According to DFT (PBEsol), Mo₃Si in Fm-3m has a unit cell volume of 231.5 Å³ and a number of atoms in the cell of 16.

According to PBE+D3(BJ), TiReS3Te in P3m1 has a unit cell volume (6 atoms) of 117.9 Å³ and a volume per atom of 19.66 Å³.